Calculations on KMnAlO4 (P2/m) with r2SCAN+U yield a ⟨q_Bader⟩(K) of 0.87 e, a ⟨q_Bader⟩(Mn) of 1.98 e, a ⟨q_Bader⟩(Al) of 2.58 e and a ⟨q_Bader⟩(O) of -1.36 e.
With r2SCAN+rVV10, we obtain for Ra2NCl (R-3m) a ⟨q_Bader⟩(Ra) of 1.39 e, a ⟨q_Bader⟩(N) of -1.92 e and a ⟨q_Bader⟩(Cl) of -0.87 e.
With r²SCAN, we obtain for TiFeCo6 (P4/mmm) a ⟨q_Bader⟩(Ti) of 1.35 e, a ⟨q_Bader⟩(Fe) of 0.33 e and a ⟨q_Bader⟩(Co) of -0.28 e.
With r²SCAN, we obtain for HfTaMn4 (P-6m2) a ⟨q_Bader⟩(Hf) of 1.28 e, a ⟨q_Bader⟩(Ta) of 0.41 e and a ⟨q_Bader⟩(Mn) of -0.42 e.
Calculations on Li2CaPaSe4 (I-4m2) with r²SCAN yield a ⟨q_Bader⟩(Li) of 0.91 e, a ⟨q_Bader⟩(Ca) of 1.49 e, a ⟨q_Bader⟩(Pa) of 2.12 e and a ⟨q_Bader⟩(Se) of -1.36 e.
Calculations on Mn6NiPt (P4/mmm) with r²SCAN yield a ⟨q_Bader⟩(Mn) of 0.39 e, a ⟨q_Bader⟩(Ni) of -0.76 e and a ⟨q_Bader⟩(Pt) of -1.59 e.
With r2SCAN+rVV10, we obtain for Na2HgOBr2 (Cmcm) a ⟨q_Bader⟩(Na) of 0.88 e, a ⟨q_Bader⟩(Hg) of 0.89 e, a ⟨q_Bader⟩(O) of -1.03 e and a ⟨q_Bader⟩(Br) of -0.81 e.
Calculations on Zr2TaCu6 (P6/mmm) with r²SCAN yield a ⟨q_Bader⟩(Zr) of 1.25 e, a ⟨q_Bader⟩(Ta) of 0.95 e and a ⟨q_Bader⟩(Cu) of -0.57 e.